Computed values

Within SevenNet-l3i5 (machine-learned potential), Ca2ZrHfO6 in I4/m is found to have a cell volume V of 268.1 Å³ and a number of atoms in the cell of 20.
Sn₂PbCaO₆ in Pmm2 was studied in r²SCAN, where its volume of the conventional unit cell (Z = 1) equals 135.0 Å³ and its volume per atom equals 13.50 Å³.
CaMg3La2 in P4/mmm was studied in r²SCAN, where its volume of the unit cell equals 189.5 Å³ and its number of formula units Z equals 1.
NbNiRhCu in I-4m2 was studied in r²SCAN, where its conventional cell volume equals 106.4 Å³ and its number of formula units Z equals 2.